DFT results

Task: estimate the r²SCAN result for Cs4Ag2AsBi [No. 38].
Answer: calculated minimum direct energy gap 1.228 eV

Task: estimate the evGW0@r2SCAN result for Ag2HfI6 [R-3].
Answer: calculated minimum direct energy gap 3.052 eV

Task: estimate the HSE result for HfRuIrAl [No. 216] (under uniaxial strain of +2% in the [111] direction, other dimensions fixed).
Answer: calculated minimum direct energy gap 0.553 eV, strain energy per atom 7.375 meV atom⁻¹ and applied uniaxial stress (σ > 0 for tension) 7.927 GPa

Q: What does r2SCAN+D3(BJ) give for zirconium triselenide [No. 11] (-1% [010] uniaxial strain)?
A: The calculated minimum direct energy gap is 0.818 eV.

Q: What does TASK give for In4GaP4Sb [Imm2]?
A: The calculated minimum direct energy gap is 1.015 eV.

Q: What does r²SCAN give for arsenic pentachloride [No. 194]?
A: The calculated minimum direct energy gap is 1.695 eV.

Q: What does evGW0@r2SCAN give for Ba2LaAsO6 [Fm-3m]?
A: The calculated minimum direct energy gap is 5.950 eV.

Q: What does LAK give for Be4FeSn [No. 216]?
A: The calculated minimum direct energy gap is 0.756 eV.

Q: What does r2SCAN+D3(BJ) give for the (010) surface of GaO [Immm] (6.0 Å film)?
A: The calculated minimum direct energy gap is 2.658 eV.

Task: estimate the r²SCAN result for lithium gallium oxide [No. 194].
Answer: calculated minimum direct energy gap 3.510 eV
When LiGaO2 (Pna21) is measured, the band gap is 5.2 eV.

Q: What does r2SCAN0 give for ordered W0.75Mo0.25S0.75Se1.25 [No. 156]?
A: The calculated minimum direct energy gap is 1.886 eV.

Task: estimate the SCAN0 result for In2GaAlAs4 [P-4m2].
Answer: calculated minimum direct energy gap 1.933 eV

Task: estimate the r²SCAN result for Cs2PdS2 [No. 71] (lattice parameters set to Cs2PdSe2 values).
Answer: calculated minimum direct energy gap 1.456 eV

Task: estimate the HSE result for Rh2O3(II)-type gallium(III) oxide (biaxially strained by +1% in the (010) plane).
Answer: calculated minimum direct energy gap 4.396 eV, strain energy per atom 2.451 meV atom⁻¹ and mean biaxial stress (tension positive) 4.117 GPa
In the lab, unstrained Ga2O3 (β, C2/m) shows a smallest direct gap of 4.9 eV (ARPES).

Q: What does HSE give for ordered Cs0.5Rb0.5LiTe [No. 99]?
A: The calculated minimum direct energy gap is 3.049 eV and the hole conductivity effective mass (directional harmonic mean) is 0.749 m₀.

Q: What does LDA give for Ba2AlSiP [No. 11] (remark: doubtful: the gap is so narrow that the bands may be crossed or inverted)?
A: The calculated minimum direct energy gap is 0.265 eV.

Task: estimate the HSE result for RbBiSTe [No. 160].
Answer: calculated minimum direct energy gap 2.035 eV

Q: What does HSE give for Pb2CdSnTe4 [R3m]?
A: The calculated minimum direct energy gap is 0.993 eV.

Q: What does TPSS give for Ba4AsTe2I [No. 139]?
A: The calculated minimum direct energy gap is 0.936 eV.

Task: estimate the LAK result for ytterbium oxychloride [No. 166] (-3% [11-20] uniaxial strain) (remark: 4f levels left out).
Answer: calculated minimum direct energy gap 5.863 eV

Task: estimate the GGA-PBEsol result for Mg4Hg2Se4TeS [No. 8].
Answer: calculated minimum direct energy gap 0.577 eV

Task: estimate the HSE result for FrCsAgGaCl6 [No. 216] (lattice parameters set to FrCsAgInCl6 values).
Answer: calculated minimum direct energy gap 2.550 eV

Task: estimate the RS-DDH result for CN [No. 58].
Answer: calculated minimum direct energy gap 6.397 eV

Task: estimate the CAM-B3LYP result for RbAgC2 [No. 123].
Answer: calculated minimum direct energy gap 6.711 eV